{"formula": "BaSr₂RuO₆", "sg": "P2₁/c, monoclinic", "xc": "r2SCAN meta-GGA", "unit-cell volume (Z = 2) [Å³]": 309.6}
{"formula": "BaPtGe3", "sg": "I4mm", "xc": "OFR2", "unit cell volume (Z = 2) [Å³]": 212.1, "volume per atom [Å³]": 21.21}
{"formula": "CsCeCuI6", "sg": "C2", "xc": "r²SCAN+rVV10", "volume of the unit cell (Z = 2) [Å³]": 816.1, "volume per atom [Å³]": 45.34}
{"formula": "PdBi", "sg": "P6₃/mmc, hexagonal", "xc": "DFT (PBEsol)", "volume of the conventional unit cell [Å³]": 88.47, "number of formula units Z": 2, "volume per atom [Å³]": 22.12}
{"formula": "Si(CN2)2", "sg": "Pn-3m", "xc": "r²SCAN+rVV10", "cell volume (14 atoms) [Å³]": 292.3, "volume per atom [Å³]": 20.88}
{"formula": "Sc₂RhSi₂", "sg": "C2/c, monoclinic", "xc": "r2SCAN meta-GGA", "volume of the unit cell (Z = 4) [Å³]": 335.0, "volume per atom [Å³]": 16.75}
{"formula": "Zr₂V₂Cu₃AgGa₈", "sg": "Fmm2, orthorhombic", "xc": "DFT (PBEsol)", "volume of the conventional unit cell (Z = 4) [Å³]": 975.0}
{"formula": "TiNbGe₂", "sg": "Cmmm, orthorhombic", "xc": "DFT (PBEsol)", "volume of the conventional unit cell [Å³]": 128.3, "number of atoms in the cell": 8}
{"formula": "K₃SeH", "sg": "Pm3̄m, cubic", "xc": "WC", "unit-cell volume (Z = 1) [Å³]": 131.9}
{"formula": "zinc-blende ZnS", "sg": "F4̄3m, cubic", "xc": "PET-OMat-S (machine-learned potential)", "unit cell volume (Z = 4) [Å³]": 161.7, "volume per atom [Å³]": 20.21}
{"formula": "γ-GaSe", "sg": "R3m, rhombohedral", "xc": "rev-vdW-DF2", "unit cell volume (hexagonal axes) [Å³]": 298.5, "number of formula units Z": 6, "volume per atom [Å³]": 24.87}
{"formula": "ordered OsGe₀.₂₅Si₀.₇₅", "sg": "R3, rhombohedral", "xc": "DFT (PBEsol)", "unit cell volume (hexagonal axes) [Å³]": 328.7, "number of atoms in the cell": 24, "volume per atom [Å³]": 13.70}
{"formula": "Mg", "sg": "Fm3̄m, cubic", "xc": "AM05", "cell volume [Å³]": 90.54, "number of atoms in the cell": 4}
{"formula": "ordered Cs₁.₅K₀.₅PdCl₄", "sg": "Fmmm, orthorhombic", "xc": "PET-OMAD-S (machine-learned potential)", "cell volume V [Å³]": 1913, "number of atoms in the cell": 56, "volume per atom [Å³]": 34.16}
{"formula": "NaAlS₂", "sg": "R3̄m, rhombohedral", "xc": "HSE06 hybrid DFT", "cell volume V (hexagonal axes) [Å³]": 214.3, "number of formula units Z": 3}
{"formula": "In₃AlN₃P", "sg": "P3m1, trigonal", "xc": "DFT (PBEsol)", "unit-cell volume [Å³]": 131.9, "number of atoms in the cell": 8}